Calculated properties

Task: estimate the r²SCAN+rVV10 result for Ba2Lu2S5 (Amm2).
Answer: formation energy per atom -2.4 eV per atom

Q: What does r²SCAN+rVV10 give for AlReGe (P4/nmm, tetragonal)?
A: The volume is 14 Å³/atom.